When Nb<sub>3</sub>AgHg (No. 42) is calculated with PET-MAD-S 1.6 (machine-learned potential), the unit cell volume is 368.2 Å³ and the number of atoms in the cell is 20.
We ran r²SCAN on SrGa<sub>2</sub>HfO<sub>6</sub> (No. 155) and found that its unit cell volume (hexagonal axes, 30 atoms) is 332.5 Å³.
When Cd<sub>2</sub>Cu<sub>4</sub>S<sub>5</sub>Se (No. 156) is calculated with r²SCAN, the unit cell volume is 241.2 Å³ and the number of formula units Z is 1.
When Cd2Zn2Se3S (Fmm2) is calculated with GGA-PBE, the unit cell volume is 820.0 Å³ and the number of formula units Z is 4.